Formula	Space group	Theory	net magnetization [μB/atom]
CdSiTe4Tl2	I-42m, no. 121	r²SCAN	0.00
Cs2LiCrF6	P-3m1	PBEsol+SOC	0.30
AgBeLiS4Si	I-4, no. 82	r2SCANh	0.00
MnZn2Ga	P4/mmm	r²SCAN	0.78